DFT (r2SCAN) gives NbCoAs (space group No. 62) a magnetic ordering temperature in the mean-field approximation of 384 K and a TCW of 384 K.
DFT-PBEsol predicts that CdMnTe₂ (space group No. 160) (remark: not the ground state) has a softest optical mode frequency at q = 0 (negative if unstable) of 30.90 cm⁻¹.
r2SCAN+D3(BJ)-ATM predicts that BiSb3O8 (space group C2) (remark: doubtful) has a mh* (harmonic average over directions) of 3.474 m0.
DFT (LDA) gives ScAuGe (101̄2) (space group No. 186) a γ_surf of 1.45 J/m².
a thermal average over PBEsol's bands (fitted to HSE06's, with spin-orbit coupling) gives cobalt sulfoantimonide (space group No. 198) an electron conductivity effective mass (HSE06) of 1.516 m0 and a conductivity effective mass of holes from the HSE06 band structure of 0.421 m0.
r2SCAN+rVV10 gives SiN glass (atomic ratio Si:N = 64:36, mass density 2.362 g cm⁻³) (remark: a learned potential made the glass) a Young's modulus of elasticity of 146.792 GPa, a mean coordination number of 3.560, an average bond distance of 2.017 Å, a formation energy per atom (E_form) of -0.489 eV/atom and a pressure of -5.901 GPa.
r2SCAN+rVV10 predicts that C₁₈H₂₈CoN₁₄O₂S₂ (space group No. 2) has an effective electron mass at 5° to the [11̄0] direction of 13 m0.
r2SCAN+rVV10 predicts that C₁₃H₁₈BF₄NO₂ (space group No. 4) has a formation energy relative to the convex hull of 127 meV per atom, an E_coh per atom of 4.78 eV/atom and a calculated density of 1.48 g/cc.
AM05 gives MoNiGa (space group No. 189) (remark: doubtful: it includes the strain energy of another functional's geometry) an E_form of -0.09 eV/atom.
r2SCAN + spin-orbit coupling gives negative charge carriers (e⁻) in lanthanum orthoniobate (space group No. 88) an absolute Seebeck coefficient S(T = 600 K) at doping level N = 1e+18 cm⁻³ of -811 μV K⁻¹, an absolute Seebeck coefficient S(T = 600 K) at doping level N = 1e+19 cm⁻³ of -612 μV K⁻¹, an absolute Seebeck coefficient S(T = 600 K) at doping level N = 1e+20 cm⁻³ of -414 μV K⁻¹ and an absolute Seebeck coefficient S(T = 600 K) at doping level N = 1e+21 cm⁻³ of -215 μV K⁻¹.
r2SCAN+rVV10 gives BaCaNiZn (space group No. 160) an atomic volume of 30.2 Å^3/atom.
DFT (r2SCAN) predicts that K₂CoPt₂S₄ (space group No. 12) (remark: the magnetic order is undecided) has a largest atomic magnetic moment of 1.02 Bohr magnetons, a saturation magnetization of 0.00 T and a lowest energy among non-FM spin configurations, referenced to FM of -1 meV per magnetic atom.
DFT (r2SCAN) predicts that V₂Co₂GaSb (space group No. 122) has an elastic constant C11 of 295 GPa, an elastic constant C12 of 113 GPa, an elastic constant C13 of 111 GPa, an elastic constant C33 of 289 GPa, an elastic constant C44 of 73.2 GPa and an elastic constant C66 of 75.4 GPa.
r2SCAN with HSE06 band edges gives Mn on Mg's site in CaMgSi2O6 (space group C2/c) (remark: further charges may be stable; Its formation energy is below zero at every Fermi level, so either the crystal takes up this defect in bulk, or a competing phase that would limit it isn't listed) a PL band width W(300 K) for electron capture by the +1 state of 0.83 eV.
r2SCAN+rVV10 with HSE06 band edges predicts that cubic K₂SiF₆(110) grown on tetragonal BaSrTi₂O₆(100) [perovskite (110)] has a valence band offset ΔEv (positive if lower in BaSrTi₂O₆) of -3.26 eV and a conduction band offset ΔEc (positive if lower in BaSrTi₂O₆) of 3.63 eV.
r2SCAN + spin-orbit coupling gives C₆H₁₆MgO₈ (space group No. 14) a spin splitting of the valence band of 0.00 meV, a valence-band spin-splitting constant of 0.00 eV Å, a conduction-electron spin splitting of 0.00 meV and a k-linear conduction-band spin-splitting coefficient of 0.00 eV Å.
DFT-PBEsol gives Ba₂AgAuO₄ (space group No. 12) a polycrystalline transverse sound velocity of 1.848 km s⁻¹ and a θD^el of 238.5 K.
r2SCAN+rVV10 predicts that ZrTaC₂ (space group No. 59) (remark: doubtful: it includes the strain energy of another functional's geometry) has an E_form of -0.94 eV/atom.
DFT (r2SCAN) predicts that Hf₃Cu₂Zn₇ (space group No. 166) has a plasma energy ħω_p of 4.29 eV, a vF,rms of 4.72 ×10⁵ m/s, an electrical resistivity times electron MFP of 13.9 ×10⁻¹⁶ Ω m², a plasma frequency along the direction where it is lowest of 4.01 eV, a highest plasma frequency ωp in any direction of 4.42 eV and a resistivity scaling figure of merit ρλ for the best axis of 13.1 ×10⁻¹⁶ Ω m².
r2SCAN+rVV10 gives ordered AlSb₀.₅As₀.₅ (space group No. 122) (T = 300 K) a median MFP of heat-carrying phonons of 410 nm, a median speed of heat-carrying phonons of 2.6 km s⁻¹ and a median τ of heat-carrying phonons of 140 ps.
hybrid DFT (HSE06) gives K2LiPSe4 (space group Fddd) a calculated minimum direct energy gap of 2.54 eV and a calculated E_gap with SO coupling of 2.45 eV.
DFT (r2SCAN) predicts that CaYPdCu (space group No. 38) has an electric field gradient Vzz at Pd of 7.40 ×10²¹ V/m², a Pd quadrupolar asymmetry parameter ηQ of 0.45, a Pd quadrupolar coupling magnitude of 118 MHz, a frequency of the uppermost Pd NQR line of 34.2 MHz, an electric field gradient Vzz at Cu of 3.19 ×10²¹ V/m² and a Cu quadrupolar asymmetry parameter ηQ of 0.56.
DFT (r2SCAN) predicts that GdTbCu₂O₄ (space group No. 164) has an electron effective mass mn* (density of states) of 1.9 m0, an effective density of states in the conduction band at 300 K of 6.7e+19 per cm³, an energy separation to the next conduction band of the same spin of 0.00 eV, a mh of 4.7 m0, a valence-band density-of-states effective mass of 14 m0 and an effective density of states for holes at T = 300 K of 1.3e+21 per cm³.
DFT (r2SCAN) gives YPt₈Ag₃ (space group No. 160) a real part of the relative permittivity at 633 nm of -8.0 and an imaginary part of the dielectric function at 633 nm of 18.